Calculated properties

a calculation of effective masses (r2SCAN on HSE06+D3's structure, without spin-orbit coupling) run on PdSBr2 (space group P-1) finished: larger of the electron and hole density-of-states effective masses (r2SCAN) = 3.63 mₑ